Calculated properties

When zinc-blende GaP in F-43m is calculated with perturbation theory for the dielectric response (r2SCAN), the electronic permittivity behind the polarons is 9.32.